Computed values

r2SCAN+rVV10 gives Rb6Po2S (space group Pnma) a magnetization M of 0.00 μB/atom. r2SCAN meta-GGA predicts that LiEuBrCl2 (space group Pnma) has a heat of formation of -2.34 eV atom⁻¹. SCAN gives Li2RhIn (space group F-43m) a volume per atom of 15.2 Å³ per atom. rSCAN gives B1 ZnSe a mean magnitude of the group velocity on the Fermi surface of 4.577 10⁵ m/s and a relative energy vs. the sphalerite-type polymorph of 334.8 meV/atom. GGA-PBE gives rutile IrO2 (under an applied pressure of 6 GPa) a DOS near E_F (about ±0.2 eV) of 0.498 states/eV per atom. HSE06 hybrid DFT predicts that zinc-blende GaP (space group F-43m) has a calculated band gap E_g of 2.25 eV. In experiments on it, the band gap is 2.24 eV (sphalerite, 298 K). r2SCAN meta-GGA predicts that intermetallic ScPt2In (space group P63/mmc) has a bulk modulus K of 151 GPa. GGA-PBEsol predicts that intermetallic LiCuZn (space group Imma) has a magnetization M of 0.00 μB/atom. r2SCAN meta-GGA gives the rubidium magnesium hydride Rb2MgH4 (space group Pnma) a mass density of 2.31 g/cm³, an energy relative to competing phases of 27 meV/atom and a cohesive energy of 2.09 eV atom⁻¹. r2SCAN meta-GGA predicts that AlB2-type ZrB2 has a ρ(300 K) of 5.2 μΩ cm. Experimentally, it has a resistivity of 9 μΩ cm. r2SCAN+rVV10 gives the cesium vanadium tungsten chloride CsVWCl7 (space group P42/mmc) a heat of formation of -1.56 eV atom⁻¹. r2SCAN meta-GGA gives TiFeP (space group Pnma) a transport spin polarization of 0.0 %, a lowest intraband plasma frequency over all polarization directions of 1.91 eV, a maximum plasma frequency over all directions of 2.40 eV, a ρλ product of 22.7 10⁻¹⁶ Ω m², a ρλ along the best axis of 19.1 10⁻¹⁶ Ω m² and a ρλ along the worst axis of 28.9 10⁻¹⁶ Ω m². GGA-PBEsol gives Zr4CN3 (space group Pm-3m) a DOS near E_F (about ±0.2 eV) of 0.290 states/eV per atom. PET-OMat-S (machine-learned potential) predicts that intermetallic Nb3Al5 (space group P4/mmm) has a volume per atom of 16.6 Å³ per atom. r2SCAN with spin-orbit coupling predicts that the lithium cadmium tin telluride Li2CdSnTe4 (space group I-4) has a r2SCAN spin splitting at the conduction band minimum of 7 meV, a Rashba coupling strength α_R at the bottom of the conduction band in r2SCAN of 0.26 eV Å, a proportion of conduction band edge spin polarization along one axis, r2SCAN meta-GGA of 83 %, a r2SCAN overall share of conduction-band-edge spins along a single axis of 50 % and a r2SCAN VBM valley splitting of 0.000 meV. r2SCAN+rVV10 predicts that the cesium lithium yttrium iodide Cs2LiYI6 (space group Fm-3m) has a mass density of 4.47 g/cm³, an energy relative to competing phases of 1 meV/atom and a cohesive energy of 3.30 eV atom⁻¹. r2SCAN meta-GGA predicts that the neodymium zinc oxide Nd2ZnO4 (space group Pmm2) has a mass density of 6.95 g/cm³ and an energy relative to competing phases of 139 meV/atom. r2SCAN+rVV10 gives the potassium mercury antimonide KHgSb (space group P63/mmc) a −ε_1/ε_2 at 633 nm of 0.00, a power reflection coefficient at 633 nm of 34 %, a visible light transmittance of a film 10 nm thick of 31 %, a reflectance contrast between polarisations at 633 nm of 13 points, an average interband ε_2 from 800 to 2500 nm of 8.3 and an average C_abs/V of a small sphere in water (λ = 700–1350 nm) of 3.1 μm² per μm³. r2SCAN meta-GGA gives BeGeN2 (space group Pna21) a conduction-band effective mass of 0.37 m0. PBEsol+DMFT at 600 K gives O3-type NaCrS2 (double counting: following, kelvin: 600) a relative DMFT spectral weight of the magnetic ions at the poorer gap edge (taken as 0 for no gap or a gap set by a wide band) of 62 % and an average long-lived magnetic moment of the Cr atoms from DMFT of 3.1 μB. r2SCAN meta-GGA gives Rb2LiAlF6 (space group Fm-3m) a highest Γ-point phonon frequency without LO–TO splitting of 544 cm⁻¹, a ν (strongest IR line) of 544 cm⁻¹, a strength of the most intense infrared absorption line normalised to the summed strength of all lines of 38 %, a band strength A of the most intense infrared absorption of 992 km/mol per formula unit and a volume-normalised total infrared band strength of 20.01 km/mol per Å³. r2SCAN meta-GGA predicts that the chromium aluminum boride Cr3AlB4 (space group Pmmm) (remark: the magnetic order is undecided) has a magnetization M of 0.00 μB/atom. GGA-PBEsol predicts that cristobalite-type BPO4 (space group I-4) (under biaxial strain of +1.5% in the (001) plane) has a shear sound speed (polycrystalline) of 4.662 km s⁻¹ and a Debye temperature from elastic constants of 684.6 K. WC predicts that W2Al3 (space group I4/mmm) has a calculated band gap E_g of 0.00 eV.